First-principles data

crystal & symmetry & method & conventional cell volume [Å³] & number of formula units Z & volume per atom [Å³] \\
\hline
Th$_{2}$CeO$_{6}$ & Immm & MACE-MPA-0 (machine-learned potential) & 258.8 & 2 & 14.38 \\